BiCd2SbI4 (No. 10) | r2SCAN+rVV10 | unit cell volume (Z = 2): 581.6 Å³
Cu2Cd5InS8 (No. 6) | DFT-r2SCAN | conventional cell volume (Z = 1): 371.7 Å³